Calculated properties

Task: estimate the DFT-r2SCAN result for YPd3Au4 (I4/mmm).
Answer: calculated band gap 0.0 eV

Q: What does DFT-r2SCAN give for Ag$_{2}$CeIn (#225)?
A: The unscreened intraband plasma energy is 3.67 eV, the energy of the lowest-lying plasmon is 11.50 eV, the LSPR quality factor −ε′/ε″ (λ = 633 nm) is 0.46, the total solar absorptance of an opaque surface is 44 %, the visible light transmission (VLT) through a 10 nm film is 38 % and the absorptive part ε$_{2}$ of the interband dielectric function averaged from 800 to 2500 nm is 34.

Q: What does DFT-r2SCAN give for CaNi$_{7}$Pt$_{48}$SnZn$_{7}$ (#216)?
A: The atomic volume is 15 A^3/atom.

Task: estimate the DFT-PBEsol result for GeSi7 (R3) (remark: metallic, and in good metals electrons carry most of the heat; the lattice part leaves out scattering by electrons, so may be too high).
Answer: minimum optical phonon frequency ω$_{min}$ at the Γ point (imaginary modes negative) 118.3 cm⁻¹, directionally averaged lattice thermal conductivity κ$_{L}$ at 300 K 9.066 W/(m·K), lattice thermal conductivity perpendicular to the c axis at 300 K 8.627 W/(m·K), lattice thermal conductivity in the c direction at 300 K 9.946 W/(m·K) and mean κ$_{lat}$ of the monoisotopic crystal at T = 300 K 9.291 W/(m·K)

Q: What does DFT-HSE06 give for a P–F defect pair (P$_{Si}$–F$_{i}$) in zinc-blende Si$_{0.5}$Ge$_{0.5}$ (an ordered alloy)?
A: The net spin moment at charge 0 is 0 Bohr magnetons.

Q: What does DFT-PBEsol give for Cd$_{2}$InNaS$_{4}$ (#121)?
A: The harmonic mean of the directional hole effective masses is 0.442 m₀, the G$_{Hill}$ is 13.03 GPa, the Young's modulus (Voigt–Reuss–Hill average) is 35.89 GPa, the C$_{11}$ is 62.24 GPa and the C$_{12}$ is 43.59 GPa.

Task: estimate the r²SCAN+rVV10 with HSE06 band edges result for As vacancy in MgZnSn2As4 (I-4) (in the growth that favours it most).
Answer: formation energy ΔE$_{f}$ with the Fermi level at the center of the bandgap 1.64 eV

Task: estimate the DFT-r2SCAN result for BaMg5Au2 (Immm).
Answer: a-axis lattice constant 4.371 angstrom, unit-cell edge length b 8.238 angstrom, unit cell dimension c 10.95 angstrom, crystallographic density D$_{x}$ 5.499 g/cc and average nearest-neighbor distance 2.840 angstrom

Task: estimate the DFT-HSE06 result for AlGeZr$_{4}$ (#97).
Answer: density of electronic states g(E) within roughly 0.2 eV on either side of the Fermi level 0.558 states/eV per atom, G$_{Hill}$ 78.57 GPa, Young's modulus (Voigt–Reuss–Hill average) 192.4 GPa, C$_{11}$ 188.8 GPa, C$_{12}$ 67.48 GPa and C$_{13}$ 76.28 GPa

Q: What does r²SCAN+rVV10 with HSE06 band edges give for As on Al's site in chalcopyrite InAlAs2 (I-42d)?
A: The E$_{ZPL}$ (hole capture, initial charge 0) is 0.96 eV, the d$_{FC}$ (hole capture, initial charge state 0) is 0.13 eV, the average phonon energy for hole capture in charge state 0 is 26 meV, the HR factor S, lower limit (h⁺ capture, charge state 0) is 5.1, the classical barrier ΔE$_{b}$ for non-radiative hole capture in the 0 charge state is 1.29 eV and the photoluminescence peak energy for radiative recombination of a valence-band hole with the defect in charge state 0 is 0.82 eV.

Task: estimate the r²SCAN+rVV10 and r²SCAN result for As$_{2}$InK$_{2}$Na (#72).
Answer: electron Fröhlich parameter α$_{e}$ 0.655, stabilisation energy of the electron polaron 14 meV, conduction-band polaron mass 0.17 m₀ and average ħω_LO 21 meV

Q: What does r²SCAN+rVV10 give for BrCdCl$_{3}$K$_{2}$ (#71)?
A: The average volume of potassium atoms by Bader partitioning is 23.5 Å³, the average volume of cadmium atoms by Bader partitioning is 15.3 Å³, the average volume of bromine atoms by Bader partitioning is 34.9 Å³ and the average volume of chlorine atoms by Bader partitioning is 36.7 Å³.

Q: What does DFT-r2SCAN give for BaFLaSe$_{2}$ (#129)?
A: The harmonic mean of the directional hole effective masses is 1.274 m₀.

Task: estimate the DFT-r2SCAN result for BiIn$_{2}$S$_{4}$ (#74) (+1.5% uniaxial strain along [010]).
Answer: ΔE vs. the undeformed cell 0.595 meV per atom and axial stress under uniaxial loading (tensile positive) 0.360 GPa

Task: estimate the DFT-r2SCAN result for InSr$_{3}$Zn$_{3}$ (#63).
Answer: ε$_{2}$^inter(0.5 eV) 70, ε$_{2}$^inter(0.75 eV) 58, ε$_{2}$^inter(1 eV) 41, ε$_{2}$^inter(1.25 eV) 27, ε$_{2}$^inter(1.5 eV) 24 and ε$_{2}$^inter(2 eV) 12

Q: What does a learned potential, quasi-harmonic to first order, on a structure that the potential relaxed and DFT didn't give for MoBO3 (R-3c)?
A: The orientationally averaged coefficient of linear thermal expansion α at 300 K from a machine-learned interatomic potential is 3.1 ppm/K, the mean linear thermal expansion coefficient from 300 to 1000 K predicted by a machine-learning potential is 4.4 ppm/K, the average Grüneisen parameter at 300 K from a machine-learning potential is 0.69, the thermal pressure coefficient αK_T at 300 K (MLIP) is 1.76 MPa/K, the axial thermal expansivity along a at T = 300 K using a machine-learned force field is -0.1 ppm/K and the coefficient of thermal expansion in the b direction at 300 K calculated with a machine learning interatomic potential is -0.1 ppm/K.

Task: estimate the PET-OMAD-S (machine-learned potential) result for CoAl2 (Fm-3m).
Answer: Voigt-Reuss-Hill Poisson ratio ν$_{VRH}$ 0.267, v$_{L}$ (polycrystal) 6.813 km/s, shear sound speed (polycrystalline) 3.842 km/s and Debye characteristic temperature from elastic data 519.0 K

Task: estimate the r²SCAN+rVV10 with HSE06 band edges result for Na vacancy in NaPrTe2 (Fd-3m) (remark: further charges may be stable; 4f levels left out).
Answer: (-/0) level relative to the valence band maximum 0.05 eV and (-/0) level's depth below the conduction band minimum 1.58 eV

Task: estimate the DFT-r2SCAN result for IrV deposited on amorphous HfSiO$_{4}$ (remark: a learned potential made the glass).
Answer: Φ$_{m}$ of the separated electrode 4.153 eV and unrelaxed W$_{sep}$ 1.939 J m-2

Task: estimate the DFT-r2SCAN result for CInTb$_{3}$ (#221).
Answer: crystallographic density D$_{x}$ 8.33 g/cc and D(E$_{F}$) 0.093 per eV per atom

Task: estimate the r²SCAN+rVV10 result for Ba$_{2}$P$_{4}$Si-oP56.
Answer: electron effective mass along the c axis 0.84 m₀, conduction-band effective mass along a 1.1 m₀ and electron effective mass along b 1.9 m₀

Q: What does DFT-r2SCAN give for AlB$_{4}$P$_{4}$Sb (#44)?
A: The bulk modulus B is 132 GPa.

Q: What does PET-MAD-S 1.6 (machine-learned potential) give for HgMgP$_{4}$PbSn (#82)?
A: The bulk modulus B is 59 GPa.

Q: What does r²SCAN+SOC give for Co$_{2}$IrMo (#63)?
A: The MAE/V is 3.71 MJ/m³ and the magnetic anisotropy energy (MAE) is 0.58 meV per magnetic atom.

Task: estimate the DFT-r2SCAN result for ordered Rb$_{0.5}$K$_{0.5}$LiSe (#99) (+1.5% biaxial strain in the (110) plane).
Answer: a-axis lattice constant 4.574 angstrom, unit cell dimension c 7.514 angstrom, crystallographic density D$_{x}$ 3.131 g/cc, average nearest-neighbor distance 2.909 angstrom, shortest Rb–X distance (X in the first shell) 3.426 angstrom and first-shell Rb bond distance (max.) 3.521 angstrom

Q: What does r²SCAN+rVV10 give for LaN$_{4}$Th$_{3}$ (#65)?
A: The atomic volume is 17 A^3/atom.

Q: What does DFT-r2SCAN give for InLa$_{2}$N (#63)?
A: The C$_{abs}$/V of a small sphere in water (400–700 nm) is 21 μm²/μm³ and the C$_{abs}$/V of a small sphere in water (700–1350 nm) is 5.5 μm²/μm³.

Q: What does DFT-r2SCAN give for Ag$_{2}$Au$_{8}$Mg (#12)?
A: The calculated energy gap including spin-orbit interaction is 0.00 eV.

Q: What does DFT-r2SCAN give for In$_{9}$Sr$_{5}$ (#166)?
A: The C11 is 70.8 GPa, the C12 is 21.3 GPa, the C13 is 21.2 GPa, the C33 is 71.3 GPa, the C44 is 18.6 GPa and the C14 is 6.1 GPa.

Q: What does DFT-r2SCAN give for K$_{2}$Ti$_{4}$O$_{9}$ (potassium tetratitanate) (#12) (at 300 K)?
A: The κ$_{ph}$ ∥ a is 1.2 W/(m·K), the phonon thermal conductivity along b is 4.2 W/(m·K) and the c-axis lattice thermal conductivity is 2.2 W/(m·K).

Task: estimate the r²SCAN with HSE06 band edges result for antisite Mg on the Sr sublattice (MgSr) in B$_{2}$MgO$_{5}$Sr (#14).
Answer: zero-phonon line for electron capture in charge state +1 4.99 eV, relaxation energy for electron capture in charge state +1 1.29 eV, mean phonon energy ħω for electron capture at q = +1 90 meV, classical barrier height E$_{b}$ for radiationless electron capture at defect charge +1 2.64 eV, emission peak energy for radiative electron capture in charge state +1 3.70 eV and full width at half maximum of the emission band at 300 K for electron capture at charge +1 0.83 eV

Q: What does r²SCAN+rVV10 give for Mg2SiSe4 (I-42m) (remark: without LO-TO splitting)?
A: The highest-frequency Γ mode without LO–TO splitting is 436 cm⁻¹.